{"compound": "Au4La3Y", "space_group": "P4/mmm", "method": "r2SCAN", "mean Bader atomic volume of lanthanum [Å^3]": 22.7, "mean Bader atomic volume of yttrium [Å^3]": 15.7, "mean Bader atomic volume of gold [Å^3]": 30.7}
{"compound": "InMn3Ni12", "space_group": "P4/mmm", "method": "r2SCAN", "mean Bader atomic volume of manganese [Å^3]": 10.1, "mean Bader atomic volume of nickel [Å^3]": 11.7, "mean Bader atomic volume of indium [Å^3]": 13.8}
{"compound": "Ca2Rh2In3Sn", "space_group": "Cm", "method": "r2SCAN", "mean Bader atomic volume of calcium [Å^3]": 14.3, "mean Bader atomic volume of rhodium [Å^3]": 24.3, "mean Bader atomic volume of indium [Å^3]": 24.7, "mean Bader atomic volume of tin [Å^3]": 26.3}
{"compound": "HfO6RaTe", "space_group": "P-31c", "method": "r2SCAN", "mean Bader atomic volume of radium [Å^3]": 30.4, "mean Bader atomic volume of hafnium [Å^3]": 10.3, "mean Bader atomic volume of tellurium [Å^3]": 8.6, "mean Bader atomic volume of oxygen [Å^3]": 16.7}
{"compound": "CeF8K2Sr", "space_group": "I-4m2", "method": "r2SCAN", "mean Bader atomic volume of potassium [Å^3]": 18.0, "mean Bader atomic volume of strontium [Å^3]": 16.9, "mean Bader atomic volume of cerium [Å^3]": 15.1, "mean Bader atomic volume of fluorine [Å^3]": 15.4}
{"compound": "Pt4Sc7Y3", "space_group": "C2/m", "method": "r2SCAN", "mean Bader atomic volume of yttrium [Å^3]": 18.6, "mean Bader atomic volume of scandium [Å^3]": 15.0, "mean Bader atomic volume of platinum [Å^3]": 39.0}
{"compound": "Ag2Br2ClNa", "space_group": "Cmc21", "method": "r2SCAN+rVV10", "mean Bader atomic volume of sodium [Å^3]": 10.3, "mean Bader atomic volume of silver [Å^3]": 24.7, "mean Bader atomic volume of bromine [Å^3]": 38.5, "mean Bader atomic volume of chlorine [Å^3]": 36.2}
{"compound": "Al3Ca", "space_group": "R-3m", "method": "r2SCAN", "mean Bader atomic volume of calcium [Å^3]": 14.7, "mean Bader atomic volume of aluminum [Å^3]": 22.2}
{"compound": "Ag4CaSi2", "space_group": "Cmmm", "method": "r2SCAN", "mean Bader atomic volume of calcium [Å^3]": 13.8, "mean Bader atomic volume of silver [Å^3]": 19.4, "mean Bader atomic volume of silicon [Å^3]": 19.3}
{"compound": "MnO3Si", "space_group": "P21/c", "method": "r2SCAN+U", "mean Bader atomic volume of manganese [Å^3]": 10.5, "mean Bader atomic volume of silicon [Å^3]": 2.8, "mean Bader atomic volume of oxygen [Å^3]": 14.8}
{"compound": "C2H3InO5", "space_group": "I-42d", "method": "r2SCAN+rVV10", "mean Bader atomic volume of indium [Å^3]": 12.0, "mean Bader atomic volume of hydrogen [Å^3]": 4.4, "mean Bader atomic volume of carbon [Å^3]": 6.3, "mean Bader atomic volume of oxygen [Å^3]": 15.7}
{"compound": "Mo6Nb2Ti", "space_group": "P-1", "method": "r2SCAN", "mean Bader atomic volume of titanium [Å^3]": 10.4, "mean Bader atomic volume of niobium [Å^3]": 15.1, "mean Bader atomic volume of molybdenum [Å^3]": 17.4}